DFT results

With r²SCAN+rVV10, we obtain for SbAsTeSe$_{2}$ (R3m, no. 160) a mean atomic volume of 26.7 A^3/atom.
Calculations on ordered Hf$_{0.5}$Ti$_{0.5}$Sn (P4/mmm, no. 123) with PBEsol yield a ρλ along the c-axis of 15.66 10⁻¹⁶ Ω m².